Computed values

AuCrSnSe₃ in Cmcm, orthorhombic
functional: r2SCAN
C11: 87.8 GPa
C12: 30.7 GPa
C13: 33.2 GPa
C22: 52.0 GPa
C23: 53.9 GPa
C33: 159 GPa

chromium oxide bromide (CrOBr) in Pmmn, orthorhombic
functional: r²SCAN+U+rVV10
C44: 12.7 GPa
C55: 16.1 GPa
C66: 55.8 GPa

La3Pt2Cu2Si4 in Immm
functional: r2SCAN
C11: 183 GPa
C12: 46.4 GPa
C13: 81.5 GPa
C22: 155 GPa
C23: 89.5 GPa
C33: 183 GPa

Ag₃Ga₆Al in P-3m1, trigonal
functional: r2SCAN
C11: 96.3 GPa
C12: 64.6 GPa
C13: 58.0 GPa
C33: 162 GPa
C44: 29.0 GPa
C14: 5.2 GPa

Ca₂BiVO₆ in Cmc2₁, orthorhombic
functional: r2SCAN
C44: 34.9 GPa
C55: 33.5 GPa
C66: 13.5 GPa

Zr₅Al₂Te₂ in Cmce, orthorhombic
functional: r2SCAN
C44: 54.4 GPa
C55: 57.6 GPa
C66: 25.7 GPa

La₄NiAg in P2₁/m, monoclinic
functional: r2SCAN
C11: 48.9 GPa
C12: 21.0 GPa
C13: 28.9 GPa
C22: 50.7 GPa
C23: 22.9 GPa
C33: 66.4 GPa

Ni₃OF₅ in P1, triclinic
functional: r²SCAN+U
C45: 18.5 GPa
C46: 5.2 GPa
C56: 16.0 GPa

Cr₃B₂ in P4/mbm, tetragonal
functional: r2SCAN
C11: 533 GPa
C12: 90.7 GPa
C13: 125 GPa
C33: 518 GPa
C44: 234 GPa
C66: 206 GPa

Ba₂Zr₃S₈ in C2/m, monoclinic
functional: r²SCAN+rVV10
C46: 3.7 GPa

ScCuAuGa in F-43m, cubic
functional: r2SCAN
C11: 130 GPa
C12: 116 GPa
C44: 38.5 GPa

TiNb₂Bi in Cmcm, orthorhombic
functional: r2SCAN
C44: 25.0 GPa
C55: 60.0 GPa
C66: 32.2 GPa

SrRhCu2 in R-3m
functional: r2SCAN
C11: 182 GPa
C12: 81.1 GPa
C13: 21.4 GPa
C33: 106 GPa
C44: 12.3 GPa
C14: 9.7 GPa

NaTl₃Cu₄Te₂O₁₂ in C2/m, monoclinic
functional: r2SCAN
C44: 49.1 GPa
C55: 21.7 GPa
C66: 8.0 GPa
C15: 6.0 GPa
C25: -4.7 GPa
C35: -17.9 GPa

Ba₃Au₄Sb₄ in C2/m, monoclinic
functional: r²SCAN+rVV10
C46: 1.1 GPa

VCr4Al in P4/mmm
functional: r2SCAN
C11: 242 GPa
C12: 65.8 GPa
C13: 48.4 GPa
C33: 229 GPa
C44: 97.2 GPa
C66: 97.3 GPa